Within r²SCAN+rVV10, silver magnesium tin telluride (Ag2MgSnTe4) (I-4) is found to have a rms displacement at 298 K (Te, c) of 0.149 Å and a rms displacement at 298 K (Te, perpendicular to c) of 0.143 Å.
Within DFT-PBEsol, hafnium zirconium indium carbide (Hf3ZrIn2C2) (P-6m2) is found to have a volume of 17 Å³/atom.
niobium nickel telluride (NbNi6Te2) (I4mm) was studied in DFT (r2SCAN), where its field gradient Vzz (Nb) equals 0.51 ×10²¹ V/m², its field gradient's asymmetry (Nb) equals 0.00, its quadrupole coupling size (Nb) equals 3.92 MHz and its highest NQR line (Nb) equals 0.654 MHz.
The (11-20) surface of BaTlAs (P3m1) (9.2 Å film) was studied in HISS+SOC, where its calculated smallest direct gap equals 1.153 eV.
lithium lead plutonium chloride (LiPbPuCl6) (P-31c) was studied in r²SCAN+rVV10, where its nearest neighbours (Li–Cl) equals 2.56 Å, its nearest neighbours (Pu–Cl) equals 2.72 Å and its nearest neighbours (Pb–Cl) equals 2.89 Å.
Within DFT (r2SCAN), bismuth zinc vanadium oxide (BiZn2VO6) (P-1) is found to have an elastic constant (C11) of 123 GPa, an elastic constant (C12) of 58.2 GPa, an elastic constant (C13) of 50.1 GPa, an elastic constant (C22) of 179 GPa, an elastic constant (C23) of 65.2 GPa and an elastic constant (C33) of 120 GPa.
Hole carriers in chalcopyrite silver selenogallate was studied in r²SCAN with spin–orbit coupling (remark: The undoped crystal's own electrons and holes change the coefficient by 10 μV/K or more up to 10¹⁸ per cm³ at 900 K, and the second set's often at heavier doping and lower temperature too. Those values hang on the gap, and on giving electrons and holes the same relaxation time. r2SCAN usually makes a gap too narrow. HSE06 gives these bands a gap of 1.41 eV), where its highest power factor over relaxation time (300 K) equals 10 ×10¹⁰ W/(m K² s), its highest power factor over relaxation time (600 K) equals 29 ×10¹⁰ W/(m K² s) and its highest power factor over relaxation time (900 K) equals 45 ×10¹⁰ W/(m K² s).
SrMg2As2 (P-3m1) was studied in HSE06 with spin–orbit coupling, where its undoped conductivity over relaxation time (a, 900 K) equals 0.00015 ×10¹⁸ per Ω m s and its undoped conductivity over relaxation time (c, 900 K) equals 6.3e-05 ×10¹⁸ per Ω m s.
Within DFT (r2SCAN), niobium iridium boride (Nb3Ir2B4) (Immm) is found to have a shear modulus of 155 GPa and a Young's modulus of 396 GPa.
Tm substituting for Ca (Tm(Ca)) in orthorhombic calcium metagermanate perovskite was studied in hybrid DFT (HSE06) (remark: 4f levels left out), where its transition level above valence band (+1/0) equals 3.86 eV and its transition level below conduction band (+1/0) equals 0.02 eV.
Within r²SCAN+rVV10 shifted to the HSE06 gap, NaPb2AcS4 (I4/mmm) is found to have a calculated onset above band gap of 0.16 eV, an onset of direct absorption at 10 per μm of 2.30 eV, a direct absorption at 589 nm of 6.4 per μm and an efficiency of an ideal solar cell 0.5 μm thick by direct absorption of 28.3 %.
Within DFT (LDA), Mg9In2Sn intermetallic (P4/mmm) is found to have a density of states within about 0.4 eV of the Fermi level of 0.364 states/eV per atom.
potassium nickel oxide (KNiO2) (I-42d) was studied in harmonic phonons (r²SCAN+U, with PBEsol+U's Born charges), where its lowest optical phonon at Γ (negative if imaginary) by r2SCAN+U equals 101 cm⁻¹, its highest phonon at Γ without the LO shift by r2SCAN+U equals 706 cm⁻¹, its lowest phonon among the waves that double the cell (negative if imaginary) by r2SCAN+U equals -46 cm⁻¹, its most imaginary phonon (negative, or 0 if there is none) by r2SCAN+U equals -46 cm⁻¹ and its top of the phonon spectrum by r2SCAN+U equals 711 cm⁻¹.
Mg2InNbN4 (Pmn21) was studied in DFT (r2SCAN), where its bulk modulus equals 136 GPa.
bismuth cobalt oxide (BiCo2O6) (P42/mnm) was studied in hybrid DFT (HSE06), where its density equals 7.45 g/cm³ and its energy above competing phases equals 270 meV/atom.
Sr2Ag4AuZn3 (P-4m2) was studied in DFT (r2SCAN), where its plasma frequency equals 5.37 eV, its rms Fermi velocity equals 7.51 ×10⁵ m/s, its resistivity times mean free path equals 13.7 ×10⁻¹⁶ Ω m², its lowest plasma frequency equals 4.63 eV, its highest plasma frequency equals 5.70 eV and its resistivity times mean free path along best axis equals 12.2 ×10⁻¹⁶ Ω m².
BiBa4AsO8 (Cmmm) was studied in hybrid DFT (HSE06), where its lowest optical phonon at the zone centre (negative if imaginary) equals -40.93 cm⁻¹.
CaMgIn4S8 (R3m) was studied in HSE06 with spin–orbit coupling, where its undoped Seebeck coefficient with scattering by density of states (900 K) equals -792 μV/K.
Within DFT (r2SCAN), Sc6P2Se3S (C2/m) is found to have a plasma frequency of 3.60 eV, a rms Fermi velocity of 4.94 ×10⁵ m/s, a resistivity times mean free path of 19.7 ×10⁻¹⁶ Ω m², a lowest plasma frequency of 2.83 eV, a highest plasma frequency of 4.11 eV and a resistivity times mean free path along best axis of 15.6 ×10⁻¹⁶ Ω m².
Within DFT (r2SCAN), Mg4Ag5Ga2 intermetallic (P2/m) is found to have a plasma frequency of 5.37 eV, a rms Fermi velocity of 8.66 ×10⁵ m/s, a resistivity times mean free path of 15.7 ×10⁻¹⁶ Ω m², a lowest plasma frequency of 4.90 eV, a highest plasma frequency of 5.84 eV and a resistivity times mean free path along best axis of 13.9 ×10⁻¹⁶ Ω m².
potassium bismuth tin fluoride (KBiSn2F8) (P2/m) was studied in hybrid DFT (HSE06), where its calculated band gap equals 4.0 eV.
Within r²SCAN+rVV10 with HSE06 band edges, Sc4C3(110) (I-43d) on GeSe(100) (Pnma) is found to have a valence offset (film less substrate) of 1.23 eV and a conduction offset (film less substrate) of 0.87 eV.
Within DFT-PBEsol, Ru4Ca2Sr2SiGe3 (I4mm) (+2.4% (001) biaxial strain) (remark: without LO-TO splitting) is found to have a top optical phonon of 349 cm-1.
Within DFT (r2SCAN), In6P2AsSb3 (P3m1) is found to have a lowest optical phonon at the zone centre (negative if imaginary) of 25.17 cm⁻¹, a mean lattice thermal conductivity at 300 K of 9.103 W/(m K), a lattice thermal conductivity across the c axis at 300 K of 10.20 W/(m K) and a mean lattice thermal conductivity at 300 K with a single isotope of each element of 9.130 W/(m K).
potassium indium tantalum chloride (KIn2TaCl8) (P-1) was studied in r²SCAN+rVV10, where its nearest neighbours (Ta–Cl) equals 2.33 Å, its nearest neighbours (In–Cl) equals 2.75 Å and its nearest neighbours (K–Cl) equals 3.11 Å.
cesium gold zirconium telluride (Cs2Au2ZrTe4) (C222) was studied in r²SCAN+rVV10, where its bulk modulus equals 27 GPa.
Within r²SCAN+rVV10, TaRbOBr2Cl2 (C2) is found to have a mean Bader charge (Rb) of 0.85 e, a mean Bader charge (Ta) of 2.68 e, a mean Bader charge (O) of -1.15 e, a mean Bader charge (Br) of -0.55 e and a mean Bader charge (Cl) of -0.64 e.
Within DFT (r2SCAN), rubidium potassium cadmium oxide (RbKCd3O4) (Cm) is found to have an energy above hull of 34 meV/atom, a cohesive energy of 3.03 eV/atom and a density of 5.20 g/cm³.
V6MoW3 (Amm2) was studied in PBEsol+DMFT, where its largest lasting moment of a d shell in the paramagnet equals 0.217 μB, its largest instantaneous moment of a d shell equals 1.850 μB and its mass enhancement of the quasiparticles equals 1.179.
Within DFT (r2SCAN), cobalt ruthenium gallium carbide (Co2RuGaC) (P4/mmm) is found to have a mean Bader basin volume (Co) of 10.6 Å³, a mean Bader basin volume (Ru) of 14.8 Å³, a mean Bader basin volume (Ga) of 12.5 Å³ and a mean Bader basin volume (C) of 7.5 Å³.
Within DFT (r2SCAN), Al11S16 (P-4m2) is found to have an interband ε2 (0.5 eV) of 3.6, an interband ε2 (0.75 eV) of 2.7, an interband ε2 (1 eV) of 0.56, an interband ε2 (1.25 eV) of 0.29, an interband ε2 (1.5 eV) of 0.34 and an interband ε2 (2 eV) of 0.10.
Within r²SCAN+rVV10, amorphous 58HfO2-42SrO (mol%) (remark: a learned potential made the glass) is found to have a mean Born charge (Hf) of 4.55 e, a mean Born charge (O) of -2.34 e and a mean Born charge (Sr) of 2.53 e.